| Crystal | Symmetry | System | Theory | Lowest zone-centre optic mode frequency (negative when imaginary) [cm^-1] |
|---|---|---|---|---|
| Si4GeC3 | P-43m | -0.8% biaxial strain in the (001) plane | optB88-vdW | 216.4 |
| ordered Y3Al0.5Ga0.5N | Fm-3m | - | DFT (r2SCAN) | 46.78 |